crystal  space group  functional  result
SnSb6Te10  R-3m, #166  r²SCAN+D3(BJ)  unit cell volume (hexagonal axes, Z = 3) 1664 Å³
CaNi4B4  P4_2/n, #86  r2SCAN meta-GGA  cell volume V (Z = 2) 186.8 Å³; volume per atom 10.38 Å³
Fe5Co4Mn  P4/mmm, #123  MACE-MPA-0 (machine-learned potential)  unit-cell volume 116.1 Å³; number of formula units Z 1; volume per atom 11.61 Å³
WNbO4  P-421m  DFT (PBE)  cell volume V (12 atoms) 140.8 Å³; volume per atom 11.73 Å³
HgCo(SCN)4 (cobalt mercury thiocyanate)  I-4, #82  r2SCAN meta-GGA  conventional cell volume (28 atoms) 565.3 Å³
EuNiSn3  I4mm, #107  DFT (PBEsol)  cell volume V (10 atoms) 231.7 Å³
BiRuF6  R-3, #148  r2SCAN meta-GGA  unit cell volume (hexagonal axes) 362.4 Å³; number of atoms in the cell 24; volume per atom 15.10 Å³
BaZrCo2  P4/mmm, #123  MACE-MPA-0 (machine-learned potential)  unit cell volume (4 atoms) 85.11 Å³